According to r2SCAN, the (0001) facet of YNb₃S₆ (P6₃/mcm, hexagonal) (terminated by a half-occupied layer of Y over 3 S) has an empty surface states below conduction bottom of 0.53 eV and a tensile surface stress averaged over directions of -0.1 N/m.
According to r2SCAN+rVV10, the (21-30) surface of Sr4OCl6 (P63mc) (ending in Cl over Cl (out of SrOCl), Cl, half a plane of Sr, Sr, 2 Cl, half a plane of Sr, SrO (out of SrOCl) and Cl) has an empty surface states below conduction bottom of 0.17 eV and a tensile surface stress averaged over directions of 0.2 N/m.
At the r2SCAN level, the (100) facet of ordered ZnSnAs₀.₅P₁.₅ (C2, monoclinic) (terminated by a half-occupied layer of P over ZnSn) shows an empty surface states below conduction bottom of 0.27 eV and a tensile surface stress averaged over directions of 0.9 N/m.
At the r2SCAN level, the (100) facet of Rb₃TiF₇ (P4/mbm, tetragonal) (terminated by Rb over F) shows an empty surface states below conduction bottom of 0.10 eV and a tensile surface stress averaged over directions of 0.2 N/m.